Computed values

Compound; Symmetry; Method; Remark; Result
Sr4GeSiB4O14; P-4; r²SCAN; -; "unit cell volume 272.6 Å³; number of atoms in the cell 24"
Ni₃Sb₄O₆F₆; I4̄3m, #217; r2SCAN+U; -; volume of the unit cell (Z = 2) 532.4 Å³
phenacite-type Ge₃N₄; -; MACE-MPA-0+D3(BJ) (machine-learned potential); -; "unit cell volume (Z = 2) 174.5 Å³; volume per atom 12.47 Å³"
ferroelectric NaNO₂; -; B3LYP; -; "conventional cell volume 109.3 Å³; number of formula units Z 2"
ScCuZnAsP; P3m1, #156; r²SCAN; -; "conventional cell volume 85.45 Å³; number of atoms in the cell 5; volume per atom 17.09 Å³"
wurtzite HgSe; P63mc; PET-MAD-S 1.6 (machine-learned potential); -; "unit cell volume 119.2 Å³; number of atoms in the cell 4"
Mg₂Rh₁₂B₇; P6̄, #174; r²SCAN; -; "unit-cell volume 247.6 Å³; number of atoms in the cell 21; volume per atom 11.79 Å³"
MgMnFeO4; P4122; r2SCAN+U; -; unit cell volume (28 atoms) 294.3 Å³
Bi₂FeAlO₆; Pmm2, #25; rev-vdW-DF2; not the ground state; unit cell volume (10 atoms) 127.8 Å³
SrP₄; P2₁/c, #14; r²SCAN; -; unit-cell volume (10 atoms) 253.8 Å³
NiTiF₆; R3̄, #148; r2SCAN+U; -; unit cell volume (hexagonal axes, 24 atoms) 302.9 Å³
TiNbN₂; P6̄m2, #187; PBE; -; "cell volume 41.47 Å³; number of formula units Z 1; volume per atom 10.37 Å³"
Ni₇Ag; Fm3̄m, #225; MACE-MPA-0 (machine-learned potential); -; "cell volume V 376.4 Å³; number of atoms in the cell 32"
BeCu₂SnSe₄; C2, #5; PBEsol; doubtful: it relaxed to a cell whose proportions differ from the given one's by over 8%; conventional cell volume (16 atoms) 338.4 Å³
AgAlO₂; P3m1, #156; LDA; -; volume of the unit cell (4 atoms) 47.34 Å³
PbSnIBr₃; Cmcm, #63; r2SCAN+rVV10; -; "unit-cell volume 910.3 Å³; number of atoms in the cell 24"
Ga3AlNSb2As; Pm; HSE06; -; "volume of the unit cell 174.0 Å³; number of atoms in the cell 8"
brownmillerite Ca₂FeAlO₅; -; r²SCAN; -; "volume of the unit cell 417.6 Å³; number of atoms in the cell 36"
Sc₃MgGa; Cmcm, #63; r²SCAN; -; unit cell volume (20 atoms) 427.6 Å³
cubic CdTe; F4̄3m, #216; MACE-MPA-0+D3(BJ) (machine-learned potential); -; "volume of the unit cell 280.8 Å³; number of formula units Z 4"
Pd₉Al₂Cd; P3̄m1, #164; PBEsol; -; unit cell volume (12 atoms) 176.2 Å³
Cu4Ag2Al9; C2/m; r²SCAN; -; "cell volume V (30 atoms) 440.3 Å³; volume per atom 14.68 Å³"
BaAg₂SnSe₄; I222, #23; PET-OMat-S (machine-learned potential); -; "conventional cell volume 472.3 Å³; number of formula units Z 2; volume per atom 29.52 Å³"
HfZrO₄; I4₁/a, #88; PBE; -; "conventional cell volume (24 atoms) 273.2 Å³; volume per atom 11.38 Å³"
Nb₂CoAl₃; P6₃/mmc, #194; MACE-MPA-0 (machine-learned potential); -; unit cell volume (Z = 2) 180.4 Å³
Sc₃B₅N₈; P3m1, #156; PBE+D3(BJ); -; "cell volume 159.8 Å³; number of atoms in the cell 16; volume per atom 9.986 Å³"
Fe₂CoPd; P6̄m2, #187; EAM (force field); -; "cell volume V 49.62 Å³; number of atoms in the cell 4; volume per atom 12.40 Å³"
Ba₂Ca₇Se₃Te₆; Cm, #8; HSE06; -; "volume of the unit cell 1178 Å³; number of formula units Z 2"
SrPt₃As; P4mm, #99; r²SCAN; -; cell volume (5 atoms) 96.90 Å³
InScO3; C2/m; MACE-MPA-0 (machine-learned potential); -; unit cell volume (20 atoms) 260.7 Å³
CsCl-type ZrRu; -; MS2; -; "unit-cell volume 34.26 Å³; number of atoms in the cell 2"
InAlP₂; Pmmn, #59; HSE06; -; "conventional cell volume 146.4 Å³; number of atoms in the cell 8; volume per atom 18.30 Å³"